First-principles data

Calculations on Zr<sub>2</sub>FeCoSb<sub>2</sub> (space group I-42d) with GGA-PBE yield a cell volume (24 atoms) of 460.6 Å³.

With GGA-PBEsol, we obtain for CuAlO<sub>2</sub> (space group C2) a unit-cell volume (16 atoms) of 174.5 Å³.

Calculations on ErPt<sub>2</sub>Si<sub>2</sub> (space group P4/nmm) with r²SCAN yield a cell volume of 169.1 Å³, a number of atoms in the cell of 10 and a volume per atom of 16.91 Å³.

Calculations on rock-salt InN with HSE yield a cell volume (Z = 4) of 99.79 Å³ and a volume per atom of 12.47 Å³.

With r²SCAN, we obtain for perovskite ErCrO<sub>3</sub> a unit cell volume of 213.8 Å³, a number of atoms in the cell of 20 and a volume per atom of 10.69 Å³.

Calculations on MgHfZnGa (space group Pmmm) with r2SCAN+SOC yield a unit cell volume (Z = 1) of 69.22 Å³.

Calculations on CoNiInSb (space group Pmma) with MACE-MPA-0 (machine-learned potential) yield a cell volume of 139.7 Å³ and a number of formula units Z of 2.

Calculations on IrRh<sub>7</sub> (space group Fm-3m) with HSE yield a unit cell volume (32 atoms) of 433.3 Å³.

With HSE, we obtain for CsTlHg<sub>2</sub>Se<sub>4</sub> (space group I222) a unit cell volume of 585.0 Å³ and a number of formula units Z of 2.

With r²SCAN, we obtain for Y<sub>3</sub>Ag<sub>2</sub>Sn (space group Cmmm) a conventional cell volume of 298.8 Å³ and a number of formula units Z of 2.

Calculations on Na2PbCl6 (space group R-3) with r2SCAN+rVV10 yield a unit cell volume (hexagonal axes) of 700.9 Å³ and a number of formula units Z of 3.

With PBE0-1/3, we obtain for In<sub>4</sub>Al<sub>2</sub>NSbAs<sub>4</sub> (space group Pm) a cell volume (12 atoms) of 296.1 Å³.